hexagonal Ta3AlC2(0001) on an orthorhombic SrBi2Ta2O9(110) substrate by r2SCAN+rVV10 (remark: this method failed a lab check: work of separation) → interfacial work of separation 1.98 J m⁻²
sulvanite-type Cu3TaTe4(110) on a hexagonal MoS2(0001) substrate by r2SCAN+rVV10 → interfacial work of separation 0.28 J m⁻², shortest interatomic distance across the interface 2.26 angstrom, potential step due to the interface dipole -0.04 eV
cubic ScPt(110) on a monoclinic La2Si2O7(011) substrate by r2SCAN+rVV10 (remark: this method failed a lab check: work of separation) → interfacial work of separation 1.30 J m⁻²
TiN(001)/MgO(001) interface by r2SCAN+rVV10 (remark: this method failed a lab check: a work of adhesion's change between two substrates) → interfacial work of separation 0.55 J m⁻², work of adhesion (capped at twice the metal surface energy) 0.55 J m⁻², wetting angle θ 134 °
Pb(111)/baddeleyite-type ZrO2(001) interface by r2SCAN+rVV10 (remark: this method failed a lab check: a work of adhesion's change between two substrates) → interfacial work of separation 0.46 J m⁻², work of adhesion (capped at twice the metal surface energy) 0.46 J m⁻², wetting angle θ 91 °
cubic CaF2(111) on a GaSe(0001) [P6_3/mmc] substrate by r2SCAN+rVV10 → interfacial work of separation 0.311 J m⁻², shortest interatomic distance across the interface 3.36 angstrom, potential step due to the interface dipole 0.361 eV
Pm-3m TiRu(110) on P42/nmc ZrO2(100) by r2SCAN+rVV10 (remark: this method failed a lab check: work of separation) → interfacial work of separation 2.07 J m⁻²
cubic RbF(100) on a rhombohedral Bi2Te3(0001) substrate by r2SCAN+rVV10 → interfacial work of separation 0.20 J m⁻², shortest interatomic distance across the interface 3.45 angstrom, potential step due to the interface dipole -0.24 eV
cubic NbO(100) on a γ′-Cu3Al(021) substrate by r2SCAN+rVV10 → interfacial work of separation 3.29 J m⁻², shortest interatomic distance across the interface 2.50 angstrom, contact potential difference -1.70 eV
tetragonal Mo2B(211) on a cubic TiN(100) substrate by r2SCAN+rVV10 → interfacial work of separation 2.65 J m⁻², shortest interatomic distance across the interface 1.51 angstrom, contact potential difference 1.86 eV
cubic ZnS(110) on a tetragonal BaWO4(001) substrate by r2SCAN+rVV10 → interfacial work of separation 0.42 J m⁻², shortest interatomic distance across the interface 2.00 angstrom, potential step due to the interface dipole 1.25 eV
cubic BaNbO3(100) on a hexagonal Ti2AlC(0001) substrate by r2SCAN+rVV10 → interfacial work of separation 2.73 J m⁻², shortest interatomic distance across the interface 2.08 angstrom, contact potential difference -2.30 eV
rhombohedral Bi(0001) on a β-Ta2N(0001) substrate by r2SCAN+rVV10 → interfacial work of separation 2.36 J m⁻², shortest interatomic distance across the interface 2.93 angstrom, contact potential difference -0.728 eV
monoclinic Ga2O3(100) on a tetragonal AlInAs2(001) [zincblende (100)] substrate by r2SCAN+rVV10 → interfacial work of separation 0.57 J m⁻², shortest interatomic distance across the interface 2.30 angstrom, potential step due to the interface dipole -0.10 eV
B2 TbMg(110) on a hexagonal LiO(11-20) substrate by r2SCAN+rVV10 (remark: this method failed a lab check: work of separation) → interfacial work of separation 9.47 J m⁻²
Re(0001) on GaN(10−10) (wurtzite structure) by r2SCAN+rVV10 (remark: this method failed its lab check) → interfacial work of separation 2.46 J m⁻², work of adhesion (capped at twice the metal surface energy) 2.46 J m⁻², wetting angle θ 104 °
trigonal NiTe2(0001) on a hcp Er(10-11) substrate by r2SCAN+rVV10 → interfacial work of separation 2.60 J m⁻², shortest interatomic distance across the interface 2.89 angstrom, contact potential difference 1.37 eV
Fm-3m ZrC(100) on F-43m GaSb(110) by r2SCAN+rVV10 (remark: this method failed a lab check: work of separation) → interfacial work of separation 0.95 J m⁻²
cubic antiperovskite Ca3PN(110) on a tetragonal SnO2(100) substrate by r2SCAN+rVV10 → interfacial work of separation 1.32 J m⁻², shortest interatomic distance across the interface 2.38 angstrom
Ru(0001)/TaN-terminated ε-TaN-type TaN(0001) interface by r2SCAN+rVV10 → interfacial work of separation 3.08 J m⁻², work of adhesion (capped at twice the metal surface energy) 3.08 J m⁻², wetting angle θ 93 °, equilibrium interface separation deq 2.01 angstrom
trigonal MgI2(0001) on a hexagonal MoS2(0001) substrate by r2SCAN+rVV10 → interfacial work of separation 0.23 J m⁻², shortest interatomic distance across the interface 3.69 angstrom, potential step due to the interface dipole -0.11 eV
half-Heusler YNiSb(100) on a cubic Mg3NF3(100) substrate by r2SCAN+rVV10 → interfacial work of separation 0.99 J m⁻², shortest interatomic distance across the interface 1.90 angstrom, potential step due to the interface dipole 1.18 eV
L12 NbRh3(111) on a cubic TbHg(111) substrate by r2SCAN+rVV10 → interfacial work of separation 3.40 J m⁻², shortest interatomic distance across the interface 2.75 angstrom, contact potential difference 1.43 eV
fcc Au(111) on a hexagonal Hf5Si3(0001) substrate by r2SCAN+rVV10 → interfacial work of separation 4.02 J m⁻², shortest interatomic distance across the interface 2.47 angstrom, contact potential difference 2.09 eV
I4/mmm Ba2SnO4(001) on Imm2 SrSi6N8(100) by r2SCAN+rVV10 → interfacial work of separation 1.03 J m⁻², shortest interatomic distance across the interface 1.61 angstrom, potential step due to the interface dipole -2.73 eV
tetragonal Nb4O5(100) on a rhombohedral Ba2BiSbO6(11-20) substrate by r2SCAN+rVV10 (remark: this method failed a lab check: work of separation) → interfacial work of separation 3.34 J m⁻²
Cmc21 Ag2GeS3(100) on P-3m1 PtS2(0001) by r2SCAN+rVV10 → interfacial work of separation 0.296 J m⁻², shortest interatomic distance across the interface 3.00 angstrom, potential step due to the interface dipole 0.357 eV
orthorhombic SrHfO3(001) on a cubic CdTe(110) substrate by r2SCAN+rVV10 → interfacial work of separation 0.670 J m⁻², shortest interatomic distance across the interface 2.19 angstrom, potential step due to the interface dipole -0.316 eV
monoclinic ScAl3N4(010) [wurtzite (11-20)] on a cubic ZnSe(110) substrate by r2SCAN+rVV10 → interfacial work of separation 0.926 J m⁻², shortest interatomic distance across the interface 1.96 angstrom, potential step due to the interface dipole -0.933 eV
orthorhombic CaCl2(100) on an orthorhombic YF3(010) substrate by r2SCAN+rVV10 → interfacial work of separation 0.589 J m⁻², shortest interatomic distance across the interface 2.27 angstrom, potential step due to the interface dipole 0.944 eV
orthorhombic PtSi(101) on a tetragonal InGaSb2(100) [zincblende (110)] substrate by r2SCAN+rVV10 (remark: this method failed a lab check: work of separation) → interfacial work of separation 1.66 J m⁻²
Re(0001)/N-terminated tungsten carbide-type TaN(10−12) interface by r2SCAN+rVV10 → interfacial work of separation 3.12 J m⁻², work of adhesion (capped at twice the metal surface energy) 3.12 J m⁻², wetting angle θ 91 °, equilibrium interface separation deq 1.47 angstrom